DFT results

According to r²SCAN, Y4Ta2Al3C3 (C2/c) has an energy above hull of 70 meV/atom, a cohesive energy of 6.04 eV/atom, a states at Fermi level of 0.33 per eV per atom, an unenhanced Sommerfeld coefficient of 9.4 mJ/(mol K²), a density of 6.23 g/cm³ and a formation energy with spin-orbit coupling of -0.536 eV/atom.

At the r²SCAN level, ScInSn (P21/c) shows an energy above hull of 54 meV/atom, a cohesive energy of 3.66 eV/atom, a states at Fermi level of 0.37 per eV per atom, an unenhanced Sommerfeld coefficient of 2.58 mJ/(mol K²), a density of 6.47 g/cm³ and a formation energy with spin-orbit coupling of -0.436 eV/atom.